Computed values

At the PBEsol level, Re3Co [Pm-3n] shows a unit cell volume (8 atoms) of 108.3 Å³.

At the r2SCAN level, Li2MgCl4 [Fd-3m] shows a unit cell volume (Z = 8) of 1146 Å³.

According to HSE06, CoNiCuSn2 [P3m1] has a unit cell volume (Z = 1) of 77.48 Å³.

According to r²SCAN+rVV10, ordered LiI0.5Br0.5 [Pmc21] has a unit cell volume (8 atoms) of 226.5 Å³.